DFT results

r²SCAN with spin–orbit coupling gives monoclinic Fe$_3$PtAs$_4$ in Pm, #6 a m$_{orb}$(Pt) for M ∥ [0.03 0 1] of 0.003 Bohr magnetons and a Pt orbital moment for magnetization along the b axis of 0.001 Bohr magnetons.